CuGeF6 in P-1 / r2SCAN shifted to the HSE06 gap / long-wavelength index of refraction: 1.46 / clamped-ion dielectric permittivity ε(∞): 2.14 / optical constant n at 589 nm: 1.47 / birefringence in the long-wavelength limit: 0.037 / Δn(589 nm): 0.040 / constringence: 80
Ca2Mn2C3 in C2/m / r²SCAN / product of resistivity and electron mean free path along the least favourable axis: 90.2 ×10⁻¹⁶ Ω m²